{"compound": "cubic Fe3As", "space_group": "No. 221", "method": "DFT-r2SCAN", "shortest Fe–As bond length [Å]": 2.62, "nearest-neighbour spacing d(Fe–Fe) [Å]": 2.62}
{"compound": "trigonal HgAlSeBr", "space_group": "No. 156", "method": "r²SCAN+rVV10", "E(VB) − E(VB−1) [eV]": 1.88}
{"compound": "tetragonal Ca2As", "space_group": "No. 139", "method": "r²SCAN+rVV10", "formation enthalpy [eV/atom]": -1.13}
{"compound": "orthorhombic Ag2Zn3", "space_group": "No. 71", "method": "DFT-r2SCAN", "mean atomic volume [Å³ per atom]": 15.4}
{"compound": "orthorhombic RuInSn2", "space_group": "No. 63", "method": "DFT-r2SCAN", "absolute value of the nuclear quadrupole coupling constant of indium [MHz]": 397, "maximum indium nuclear quadrupole resonance (NQR) frequency [MHz]": 61.5, "electric field gradient V_zz at Sn [×10²¹ V/m²]": 8.90, "asymmetry parameter of the electric field gradient at Sn": 0.40}
{"compound": "trigonal CaAs2O6", "space_group": "No. 162", "system": "Cl substitutional on O (Cl_O)", "method": "r²SCAN with HSE06 band edges", "emission FWHM at 300 K for hole capture in charge state 0 [eV]": 0.79}
{"compound": "(110) orthorhombic CdBeS2 surface", "space_group": "No. 26", "system": "outermost layer CdBeS, subsurface S, from the bulk band edges", "method": "DFT-HSE06", "surface ionisation energy [eV]": 6.32}
{"compound": "wurtz-stannite Cu2HgSiS4", "method": "derived from AMSET without the carriers' screening of phonons (r²SCAN's bands fitted to HSE06's, with spin-orbit coupling), and from the phonons' Boltzmann equation (r²SCAN)", "ZT_max (p-type, T = 600 K, κ_ph scaled from 300 K)": 0.562}
{"compound": "cubic Sc2Ni6C", "space_group": "No. 225", "method": "DFT-r2SCAN", "scandium 3d density of states at the Fermi energy per eV per scandium atom": 0.17, "nickel 3d density of states at the Fermi energy per eV per nickel atom": 0.77, "carbon 2p density of states at the Fermi energy per eV per carbon atom": 0.62}
{"compound": "cubic SrRhAl", "space_group": "No. 198", "method": "DFT-r2SCAN", "calculated bandgap energy [eV]": 0.00}
{"compound": "RuSi1−xAlx (x = 0.267)", "space_group": "No. 221", "system": "configurationally random alloy", "method": "DFT-r2SCAN", "mixing energy per atom (ΔE_mix) [meV per atom]": -67.5, "regular-solution interaction parameter [eV per shared site]": -0.690, "ρ_calc [g/cm^3]": 8.56, "deviation from Vegard's law, (V − V_Vegard)/V_Vegard [%]": -0.8}
{"compound": "orthorhombic Mg2Pd5Zn", "space_group": "No. 55", "method": "DFT-r2SCAN", "electric field gradient V_zz at Mg [×10²¹ V/m²]": -0.26, "asymmetry parameter of the electric field gradient at Mg": 0.79, "absolute value of the nuclear quadrupole coupling constant of magnesium [MHz]": 1.24, "maximum magnesium nuclear quadrupole resonance (NQR) frequency [MHz]": 0.341, "electric field gradient V_zz at Zn [×10²¹ V/m²]": 2.12, "asymmetry parameter of the electric field gradient at Zn": 0.54}
{"compound": "orthorhombic AuInSnSe3", "space_group": "No. 63", "system": "conduction-band electrons", "method": "r²SCAN + SOC", "remark": "The undoped crystal's own electrons and holes change the coefficient by 10 μV/K or more up to 10¹⁹ per cm³ at 600 K and up to 10¹⁹ at 900 K, and the second set's often at heavier doping and lower temperature too. Those values hang on the gap, and on giving electrons and holes the same relaxation time. r2SCAN usually makes a gap too narrow. HSE06 gives these bands a gap of 0.63 eV", "max. power factor/τ (T = 300 K) [×10¹⁰ W/(m K² s)]": 9.5, "max. power factor/τ (T = 600 K) [×10¹⁰ W/(m K² s)]": 26, "max. power factor/τ (T = 900 K) [×10¹⁰ W/(m K² s)]": 41}
{"compound": "(10-11) trigonal AlGeTe3 surface", "space_group": "No. 162", "system": "outermost layer Te, subsurface Al, from the bulk band edges", "method": "DFT-HSE06", "surface ionisation energy [eV]": 5.76}
{"compound": "RbNa2AgO2", "space_group": "I4/mmm", "method": "DFT-HSE06", "calculated min. direct gap [eV]": 3.604}
{"compound": "tetragonal Nb8CuCd", "space_group": "No. 99", "system": "spin-orbit: if heavy", "method": "r²SCAN with the coupling to phonons", "γ (r2SCAN, with SOC correction if any) [mJ/(mol K²)]": 39.43}
{"compound": "trigonal SnS2(0001)/rhombohedral Bi2Te2Se(0001) interface", "method": "r²SCAN+rVV10", "work of interfacial separation [J/m2]": 0.22, "shortest nearest-neighbour distance across the interface [Å]": 3.58, "interface dipole barrier [eV]": 0.17}
{"compound": "orthorhombic La2MgIr2Al", "space_group": "No. 72", "method": "DFT-r2SCAN", "formation enthalpy [eV/atom]": -0.73}
{"compound": "MgCd3Zn2S6", "space_group": "P31m", "method": "DFT-HSE06", "calculated bandgap energy [eV]": 2.72}
{"compound": "monoclinic Cs2Cu2AuBr6", "space_group": "No. 12", "method": "r²SCAN+rVV10", "unscreened free-electron (Drude) plasma energy [eV]": 1.61, "lowest of the three principal unscreened plasma energies [eV]": 0.08, "lowest-energy plasmon [eV]": 19.04, "interband absorption onset energy [eV]": 0.55, "fraction of incident sunlight absorbed by an opaque specimen [%]": 83, "daylight transmittance of a 10 nm film [%]": 82}
{"compound": "cubic Pb2MgReO6", "space_group": "No. 225", "method": "DFT-r2SCAN", "number of 6s electrons per lead atom in filled states": 1.9, "centre of gravity of the occupied Pb 6s states with respect to the Fermi energy [eV]": -7.89, "number of 6p electrons per lead atom in filled states": 0.9, "centre of gravity of the occupied Pb 6p states with respect to the Fermi energy [eV]": -5.34, "number of 5d electrons per rhenium atom in filled states": 4.0, "centre of gravity of the occupied Re 5d states with respect to the Fermi energy [eV]": -6.30}
{"compound": "SrAg2Sn2", "space_group": "C2/m", "method": "DFT-r2SCAN", "N(E_F) [per eV per atom]": 0.32}
{"compound": "Mg2Ni3B", "space_group": "R-3m", "method": "DFT-r2SCAN", "a [Å]": 4.834, "c-axis lattice parameter [Å]": 10.23}
{"compound": "rhombohedral AlSiAs", "space_group": "No. 160", "method": "DFT-r2SCAN", "formation enthalpy [eV/atom]": -0.34}
{"compound": "orthorhombic Zn2AlO2N", "space_group": "No. 36", "system": "conduction-band electrons", "method": "HSE06 + SOC", "S (300 K, doping 1e+18 cm⁻³) [μV K⁻¹]": -335, "S (300 K, doping 1e+19 cm⁻³) [μV K⁻¹]": -153, "S (300 K, doping 1e+20 cm⁻³) [μV K⁻¹]": -42}
{"compound": "orthorhombic Al8SiO14", "space_group": "No. 26", "method": "DFT-r2SCAN", "average Bader charge of Al [e]": 2.58, "average Bader charge of Si [e]": 3.32, "average Bader charge of O [e]": -1.71}
{"compound": "KCe2Cl4F3", "space_group": "Cmmm", "method": "DFT-HSE06", "calculated minimum direct energy gap [eV]": 4.71}
{"compound": "orthorhombic ordered Cd0.25Zn0.75Se", "space_group": "No. 38", "method": "r²SCAN + SOC", "undoped conductivity σ divided by scattering time τ at 900 K [×10¹⁸ per Ω m s]": 0.00073}
{"compound": "trigonal ZrTa3Fe7Co", "space_group": "No. 156", "system": "double counting: fixed, bands: pbesol, kelvin: 600", "method": "PBEsol+DMFT at 600 K with a fixed double counting", "minimum of the magnetic-ion character at the VBM and at the CBM (DMFT, 0 if gapless or if the gap is set by a wide band) [%]": 0.00}
{"compound": "Nb5Cu4Ge4", "space_group": "I4/m", "method": "DFT-r2SCAN", "elastic constant C16 [GPa]": 1.1}
{"compound": "CuGaxRh1−xO2 (x = 0.233)", "space_group": "No. 166", "system": "configurationally random alloy", "method": "DFT-HSE06", "calculated bandgap energy [eV]": 2.56}
{"compound": "α-BaZrF6", "method": "DFT-HSE06", "calculated minimum direct energy gap [eV]": 8.82, "calculated band gap including spin-orbit coupling [eV]": 8.79}